Computed values

trigonal LaTiSbO6 (P312) by r2SCAN meta-GGA => unit cell volume 122.7 Å³, number of atoms in the cell 9
LiGa3 (Pm-3m) by r2SCAN meta-GGA => unit cell volume 64.66 Å³, number of atoms in the cell 4